Simulation summary

1. AgIn2SbTe2 (space group I-4m2): GW (G0W0 from HSE06) computed direct band gap 0.63 eV, Z_VBM 0.76, quasiparticle residue at the bottom of the conduction band 0.78
2. NH4Cl (space group P-43m): r2SCAN+rVV10 bulk modulus 29 GPa [lab value: NH4Cl (solid, Pm-3m): bulk modulus = 19.7 GPa]
3. Sn2Ni2NbY (space group R3m), neutral native Sn interstitial, 24-atom supercell, referenced to the pure elements: r²SCAN formation energy E_f 2.83 eV
4. SiO2 (space group Cmc2_1): r²SCAN wavenumber shift per unit pressure of the highest-lying mode 2.5 cm-1/GPa, γi of the highest-frequency mode 0.05, lowest mode gamma of vibrations at 50 cm-1 or higher -1.5, bulk modulus B 26 GPa [lab value: SiO2 (amorphous): bulk modulus = 36 GPa (adiabatic)]